DFT results

[r²SCAN] PtZnAsO₆ in P-31c: magnetization M = 0.1 Bohr magnetons per atom
[r²SCAN] MgLiB₁₃C in Ima2: magnetization M = 0.0 Bohr magnetons per atom
[r²SCAN] In₂Pd₄Ti₃ in C2/m: magnetization M = 0.0 Bohr magnetons per atom
[r²SCAN] YScSbSe in R3m: magnetization M = 0.0 Bohr magnetons per atom
[mBEEF] GaCo₄Fe₃ in P4/mmm: magnetization M = 1.9 Bohr magnetons per atom
[GGA-PBEsol] Ni₅AuPt₄ in P4/mmm, ferromagnetic order: magnetization M = 0.4 Bohr magnetons per atom
[r2SCAN+U] NiYO₂ in C2/m: magnetization M = 0.0 Bohr magnetons per atom
[HSE] spinel Ni₂GeO₄, (001) plane strained biaxially by -1%: magnetization M = 0.6 Bohr magnetons per atom
[r2SCAN+U] Mn2CrO5 in P2/c: magnetization M = 1.2 Bohr magnetons per atom
[HSE] Sn₂VS₂Se₄ in P3m1: magnetization M = 0.1 Bohr magnetons per atom
[r2SCAN+rVV10] ordered Ba₀.₅Ca₀.₅Te in P6₃/mmc: magnetization M = 0.0 Bohr magnetons per atom
[r2SCAN+rVV10] Cu₂K₂RbCl₇ in I4/mmm: magnetization M = 0.0 Bohr magnetons per atom